DFT results

Q: What does r2SCAN+rVV10 give for rocksalt ytterbium monoselenide?
A: The elastic stiffness constant C11 is 160 GPa, the elastic stiffness constant C12 is 9.6 GPa and the elastic stiffness constant C44 is 32.8 GPa.

Q: What does phonons alone in r2SCAN, at 300 K give for ZnMg2Sc (I4/mmm)?
A: The conduction-electron mean free path at 300 K calculated with r2SCAN plus any correction for spin-orbit interaction is 13.9 nm and the r2SCAN electron-phonon resistivity at 300 K, SOC-corrected where applicable is 15.68 μΩ cm.

Q: What does HSE06 + spin-orbit coupling give for conduction-band electrons in AgBiS2O8 (R-3)?
A: The peak τ-scaled power factor σS²/τ at 300 K is 3.7 ×10¹⁰ W/(m K² s), the peak τ-scaled power factor σS²/τ at 600 K is 4.9 ×10¹⁰ W/(m K² s) and the peak τ-scaled power factor σS²/τ at 900 K is 4.3 ×10¹⁰ W/(m K² s).

Q: What does r²SCAN give for LaCeVN4 (Cmcm)?
A: The mean Bader effective charge Q_B of La is 1.94 e, the mean Bader effective charge Q_B of Ce is 2.03 e, the mean Bader effective charge Q_B of V is 1.99 e and the mean Bader effective charge Q_B of N is -1.49 e.